crystal & space group & method & result \\
\hline
Ti$_2$Ga & Cmcm & PET-OMat-S (machine-learned potential) & unit cell volume (12 atoms) 195.4 Å³ \\
Eu$_3$In$_2$P$_4$ & Pnnm & revPBE+D3 & unit cell volume 424.3 Å³; number of atoms in the cell 18; volume per atom 23.57 Å³ \\
Hg$_5$Se$_2$Te$_3$ & R3m & r2SCAN meta-GGA & unit cell volume (hexagonal axes) 992.2 Å³; number of formula units Z 3; volume per atom 33.07 Å³ \\
FeCo2Pd & P4mm & EAM (force field) & unit cell volume (4 atoms) 49.13 Å³ \\